Calculated properties

[DFT-r2SCAN] VNi6Sn (P4/mmm, tetragonal): average imaginary part of the interband relative permittivity (800–2500 nm) = 63
[DFT-PBEsol] Cs5HBr2F2 (C2/m): ΔHf = -1.82 eV/atom
[DFT-r2SCAN] LaY2TaO7 (Cmcm, orthorhombic): stiffness coefficient c11 = 279 GPa, stiffness coefficient c12 = 102 GPa, stiffness coefficient c13 = 103 GPa, stiffness coefficient c22 = 274 GPa, stiffness coefficient c23 = 112 GPa, stiffness coefficient c33 = 316 GPa
[HSE06+D3] TiTeHI (R3m, rhombohedral), on the lattice of TiSeHI: theoretical min. direct gap = 2.107 eV
[r²SCAN+rVV10] TaC(100) on top of SnO2(100): minimum atom–atom distance between film and substrate = 2.08 Å, interface dipole = -2.20 eV
[DFT-r2SCAN] ZnGa2Po4 (C2, monoclinic): theoretical bandgap energy = 0.48 eV
[Meep, on r²SCAN+rVV10] CoPt3 (Pm-3m, cubic): wire-grid polarizer extinction ratio at 365 nm = 27.8 dB, pass-axis transmittance of the wire grid at 365 nm = 71 %
[r²SCAN+U] SnMoO2 (P2/c) (remark: metallic, and in good metals electrons carry most of the heat): bulk/shear modulus ratio = 3.13, longitudinal acoustic velocity = 5.14 km/s, transverse speed of sound = 2.43 km/s, average sound velocity = 2.74 km/s, Debye characteristic temperature = 329 K, amorphous limit of the lattice thermal conductivity = 0.91 W/m-K